Simulation summary

r²SCAN run on tetragonal calcium nickel copper germanide (Ca2Ni4CuGe3) (space group P-4m2, No. 115) finished: elastic stiffness constant C11 = 159 GPa, elastic stiffness constant C12 = 59.1 GPa, elastic stiffness constant C13 = 102 GPa, elastic stiffness constant C33 = 145 GPa, elastic stiffness constant C44 = 48.6 GPa, elastic stiffness constant C66 = 26.3 GPa
r²SCAN run on tetragonal copper indium oxide (Cu2InO4) (space group I41/a, No. 88) finished: elastic stiffness constant C16 = 19.9 GPa
r²SCAN run on monoclinic platinum iridium oxide (PtIrO4) (space group P2/m, No. 10) finished: elastic stiffness constant C46 = 15.1 GPa
r²SCAN run on monoclinic Cs2KMn(CN)6 (space group P21/c, No. 14) finished: elastic stiffness constant C44 = 5.2 GPa, elastic stiffness constant C55 = 3.7 GPa, elastic stiffness constant C66 = 7.3 GPa, elastic stiffness constant C15 = 0.0 GPa, elastic stiffness constant C25 = 0.1 GPa, elastic stiffness constant C35 = 1.4 GPa
r²SCAN+rVV10 run on triclinic PtC4O2N2H10Cl2 (space group P-1, No. 2) finished: elastic stiffness constant C24 = 2.1 GPa, elastic stiffness constant C25 = 2.1 GPa, elastic stiffness constant C26 = 3.1 GPa, elastic stiffness constant C34 = 4.0 GPa, elastic stiffness constant C35 = -0.1 GPa, elastic stiffness constant C36 = -0.7 GPa
r²SCAN run on rhombohedral barium lutetium oxide (Ba3Lu4O9) (space group R32, No. 155) finished: elastic stiffness constant C11 = 210 GPa, elastic stiffness constant C12 = 85.3 GPa, elastic stiffness constant C13 = 58.3 GPa, elastic stiffness constant C33 = 235 GPa, elastic stiffness constant C44 = 44.9 GPa, elastic stiffness constant C14 = -6.5 GPa
r²SCAN run on tetragonal strontium gold silicide (SrAuSi3) (space group I4mm, No. 107) finished: elastic stiffness constant C11 = 137 GPa, elastic stiffness constant C12 = 67.3 GPa, elastic stiffness constant C13 = 61.8 GPa, elastic stiffness constant C33 = 150 GPa, elastic stiffness constant C44 = 60.7 GPa, elastic stiffness constant C66 = 38.9 GPa
r²SCAN+U run on orthorhombic uranium niobium oxide (UNb3O10) (space group Fddd, No. 70) finished: elastic stiffness constant C11 = 356 GPa, elastic stiffness constant C12 = 120 GPa, elastic stiffness constant C13 = 37.3 GPa, elastic stiffness constant C22 = 308 GPa, elastic stiffness constant C23 = 37.7 GPa, elastic stiffness constant C33 = 352 GPa
r²SCAN run on tetragonal intermetallic Nb2Mo3 (space group P4/mmm, No. 123) finished: elastic stiffness constant C11 = 415 GPa, elastic stiffness constant C12 = 146 GPa, elastic stiffness constant C13 = 144 GPa, elastic stiffness constant C33 = 411 GPa, elastic stiffness constant C44 = 64.2 GPa, elastic stiffness constant C66 = 70.1 GPa
r²SCAN run on cubic titanium iron ruthenium germanide (TiFeRuGe) (space group F-43m, No. 216) finished: elastic stiffness constant C11 = 415 GPa, elastic stiffness constant C12 = 149 GPa, elastic stiffness constant C44 = 127 GPa
r²SCAN run on rhombohedral In2(CN2)3 (space group R-3c, No. 167) finished: elastic stiffness constant C11 = 89.2 GPa, elastic stiffness constant C12 = 47.7 GPa, elastic stiffness constant C13 = 61.7 GPa, elastic stiffness constant C33 = 343 GPa, elastic stiffness constant C44 = 22.0 GPa, elastic stiffness constant C14 = 0.5 GPa
r²SCAN+rVV10 run on orthorhombic aluminum tin telluride (Al4SnTe7) (space group Pmn21, No. 31) finished: elastic stiffness constant C44 = 10.6 GPa, elastic stiffness constant C55 = 11.1 GPa, elastic stiffness constant C66 = 10.0 GPa
r²SCAN+U run on triclinic CaNiP2O7 (space group P-1, No. 2) finished: elastic stiffness constant C11 = 141 GPa, elastic stiffness constant C12 = 44.2 GPa, elastic stiffness constant C13 = 73.6 GPa, elastic stiffness constant C22 = 182 GPa, elastic stiffness constant C23 = 40.7 GPa, elastic stiffness constant C33 = 180 GPa
r²SCAN+rVV10 run on triclinic C12H21NO4 (space group P1, No. 1) finished: elastic stiffness constant C24 = -0.5 GPa, elastic stiffness constant C25 = 1.3 GPa, elastic stiffness constant C26 = 3.4 GPa, elastic stiffness constant C34 = -1.7 GPa, elastic stiffness constant C35 = 5.4 GPa, elastic stiffness constant C36 = 2.0 GPa
r²SCAN run on monoclinic Ca6O5F (space group C2/m, No. 12) finished: elastic stiffness constant C46 = 7.9 GPa
r²SCAN+rVV10 run on triclinic C14H24Cu2O18 (space group P-1, No. 2) finished: elastic stiffness constant C45 = 3.2 GPa, elastic stiffness constant C46 = -0.3 GPa, elastic stiffness constant C56 = 2.1 GPa
r²SCAN+rVV10 run on monoclinic strontium calcium selenide (Sr5CaSe6) (space group C2/m, No. 12) finished: elastic stiffness constant C44 = 40.0 GPa, elastic stiffness constant C55 = 40.1 GPa, elastic stiffness constant C66 = 31.8 GPa, elastic stiffness constant C15 = -11.6 GPa, elastic stiffness constant C25 = 11.5 GPa, elastic stiffness constant C35 = 0.0 GPa
r²SCAN+rVV10 run on triclinic indium selenide (InSe3) (space group P1, No. 1) finished: elastic stiffness constant C44 = 6.5 GPa, elastic stiffness constant C55 = 5.1 GPa, elastic stiffness constant C66 = 4.7 GPa, elastic stiffness constant C14 = 2.2 GPa, elastic stiffness constant C15 = -0.3 GPa, elastic stiffness constant C16 = 1.6 GPa
r²SCAN run on tetragonal intermetallic MgZr3 (space group P4/mmm, No. 123) finished: elastic stiffness constant C11 = 136 GPa, elastic stiffness constant C12 = 33.1 GPa, elastic stiffness constant C13 = 61.3 GPa, elastic stiffness constant C33 = 92.4 GPa, elastic stiffness constant C44 = 59.4 GPa, elastic stiffness constant C66 = 20.9 GPa
r²SCAN run on hexagonal BaAs2O6 (space group P63/mcm, No. 193) finished: elastic stiffness constant C11 = 257 GPa, elastic stiffness constant C12 = 111 GPa, elastic stiffness constant C13 = 56.0 GPa, elastic stiffness constant C33 = 162 GPa, elastic stiffness constant C44 = 38.3 GPa
r²SCAN+rVV10 run on monoclinic C8H10K2N2Zn (space group C2/c, No. 15) finished: elastic stiffness constant C46 = 1.2 GPa
r²SCAN run on orthorhombic LaYS3 (lanthanum yttrium sulfide) (space group Pnma, No. 62) finished: elastic stiffness constant C11 = 102 GPa, elastic stiffness constant C12 = 60.5 GPa, elastic stiffness constant C13 = 64.5 GPa, elastic stiffness constant C22 = 158 GPa, elastic stiffness constant C23 = 55.7 GPa, elastic stiffness constant C33 = 108 GPa
r²SCAN run on triclinic LaAg(SO4)2 (space group P-1, No. 2) finished: elastic stiffness constant C44 = 26.7 GPa, elastic stiffness constant C55 = 21.1 GPa, elastic stiffness constant C66 = 23.9 GPa, elastic stiffness constant C14 = -1.6 GPa, elastic stiffness constant C15 = 5.3 GPa, elastic stiffness constant C16 = -1.1 GPa
r²SCAN run on tetragonal ordered NiGa0.5Al0.5 (space group P4/mmm, No. 123) finished: elastic stiffness constant C11 = 216 GPa, elastic stiffness constant C12 = 160 GPa, elastic stiffness constant C13 = 158 GPa, elastic stiffness constant C33 = 220 GPa, elastic stiffness constant C44 = 118 GPa, elastic stiffness constant C66 = 120 GPa